First-principles data

We ran r²SCAN fit to orders on orthorhombic Na2MgMoO4 (Pmn2_1) (transition: Néel) and found that its mean-field Néel temperature by the fit to orders is 202 K, its Curie-Weiss temperature by the fit to orders is -210 K, its magnon bandwidth by the fit to orders is 53 meV and its magnon speed by the fit to orders is 36.1 km/s.
We ran r²SCAN on tetragonal Mg2NiPt9 (P4/mmm) and found that its volume is 14.9 Å³ per atom.
We ran r²SCAN shifted to the HSE06 gap on Y2MoO4(SeO3)2 (P-1) and found that its refractive index at 589 nm (at 48° from b) is 2.02, its refractive index at 589 nm (at 43° from b) is 2.05 and its refractive index at 589 nm (at 44° from c) is 2.07.
When MgTi2O4 (Imma) is calculated with r²SCAN+U shifted to the HSE06 gap, the refractive index at 589 nm (along a) is 2.26, the refractive index at 589 nm (along b) is 2.37 and the refractive index at 589 nm (along c) is 2.36.
We ran PBEsol on orthorhombic SrCaPd2Zn (Imm2) and found that its density of states within about 0.2 eV of the Fermi level is 0.414 states/eV per atom, its shear modulus (Hill average) is 28.32 GPa, its Young's modulus (Hill average) is 74.08 GPa, its Poisson's ratio (Hill average) is 0.308, its longitudinal speed of sound in a polycrystal is 4.078 km/s and its transverse speed of sound in a polycrystal is 2.147 km/s.
We ran r²SCAN+rVV10 on tetragonal CaLa2Sb2 (I4/mmm) and found that its ratio of the second-greatest to the greatest of the three principal plasma energies is 1, its share of sunlight that a flat surface absorbs is 63 %, its transmittance of daylight through a film 200 nm thick is 1 %, its plasmonic quality −ε1/ε2 at 555 nm is 0.00, its reflectance at 555 nm is 35 % and its contrast of the reflectance between polarisations at 555 nm is 3 points.
When LiNbO2(0001) grown on MgF2(100) is calculated with r²SCAN+rVV10, the work of separation is 0.36 J/m², the shortest distance across is 1.93 Å and the interface dipole is -1.13 eV.
We ran r²SCAN+rVV10 with HSE06 band edges on a Va_Hg center in monoclinic HgZn2Te3 (Cc) and found that its transition level above valence band (0/-1) is 0.03 eV, its transition level below conduction band (0/-1) is 1.41 eV, its transition level above valence band (-1/-2) is 0.11 eV and its transition level below conduction band (-1/-2) is 1.33 eV.
We ran r²SCAN on orthorhombic KGeON (Pca2_1) (remark: signs depend on the cell's orientation) and found that its ions' part of the Pockels coefficient (r33) is 0.15 pm/V, its ions' part of the Pockels coefficient (r13) is 0.34 pm/V, its ions' part of the Pockels coefficient (r51) is 0.16 pm/V, its ions' part of the Pockels coefficient (r23) is 0.16 pm/V and its ions' part of the Pockels coefficient (r42) is 0.18 pm/V.
When ScFe2B2C (I4/mmm) is calculated with r²SCAN, the largest spin moment within a sphere is 2.07 μB.
We ran r²SCAN with HSE06 band edges on a Li_i center in beta-Si3N4 (in the growth that favours it most) (remark: further charges may be stable) and found that its formation energy with Fermi level at valence band top (charge +1) is -1.79 eV.
We ran r²SCAN+U and HSE06 on monoclinic CrNbO4 (C2/m) and found that its electronic permittivity is 4.53, its ionic permittivity is 8.58, its refractive index is 2.13, its birefringence is 0.088, its reflectance below the gap is 0.130 and its electronic polarisability is 9.69 Å³ per formula unit.
When tetragonal Cs2TlAg2Br7 (I4/mmm) is calculated with r²SCAN+rVV10, the volume is 33.0 Å³ per atom.
We ran LDA on trigonal AlPbO3 (P-31m) and found that its volume is 14.1 Å³ per atom.
We ran r²SCAN with HSE06 band edges on Te on Ti's site in CaTiTeO6 (P312) (remark: further charges may be stable) and found that its zero phonon line (hole capture at charge 0) is 2.87 eV, its relaxation energy (hole capture at charge 0) is 1.14 eV, its mean phonon energy (hole capture at charge 0) is 61 meV, its classical barrier to nonradiative capture (hole capture at charge 0) is 0.66 eV, its emission peak if radiative (hole capture at charge 0) is 1.73 eV and its emission width at 300 K (hole capture at charge 0) is 0.68 eV.
When hexagonal RhSn (P6/mmm) is calculated with r²SCAN, the electrons per atom (filled shells, Rh 4d) is 8.4, the band centre from the Fermi level (filled shells, Rh 4d) is -2.66 eV, the electrons per atom (filled shells, Sn 5s) is 1.4, the band centre from the Fermi level (filled shells, Sn 5s) is -7.90 eV, the electrons per atom (filled shells, Sn 5p) is 2.4 and the band centre from the Fermi level (filled shells, Sn 5p) is -3.66 eV.
We ran r²SCAN on trigonal CuScS2 (P3m1) and found that its shear modulus is 41.0 GPa, its Young's modulus is 107 GPa, its Poisson ratio is 0.30, its density is 3.96 g/cm³, its hydrostatic bulk modulus is 90.9 GPa and its universal anisotropy index is 0.47.
When tetragonal Sc3Sn (I4/mmm) is calculated with r²SCAN, the colour CIELAB (L*) is 77, the colour CIELAB (a*) is -4, the colour CIELAB (b*) is 6 and the colour CIELAB (C*) is 7.
When tetragonal Cs2PdI2Br4 (I4/mmm) is calculated with r²SCAN+rVV10, the distance to the next valence band is 0.00 eV.
When the (100) surface of Co6Pd (I4/mmm) (5.1 Å film) is calculated with r²SCAN (remark: doubtful: the cells may differ in a second way, such as a distortion that only some of them made, so their differences needn't come from the stated change), the density of states within about 0.2 eV of the Fermi level is 0.825 states/eV per atom and the spin polarisation near the Fermi level is -62.36 %.
We ran r²SCAN on Ag3CuIn2 (Pm) and found that its shortest distance from Ag to its first shell of neighbours is 2.837 Å and its longest distance from Ag to its first shell of neighbours is 3.111 Å.
We ran r²SCAN with HSE06 band edges on a N_O center in titanite-type CaGe2O5 (C2/c) (site 8f at 0.19 0.44 0.93, in the growth that favours it most) and found that its formation energy with Fermi level in mid gap is 2.90 eV.
When a Va_Mo× center (site 1 of 2) in a sheet of TaMo2S6 (27-atom cell, from the pure elements) is calculated with HSE06 (remark: doubtful: it includes the strain energy of another functional's geometry), the defect formation energy is 7.51 eV.
When orthorhombic Li2S2O7 (Pnma) is calculated with DD-r²SCANH, the calculated band gap is 10.84 eV.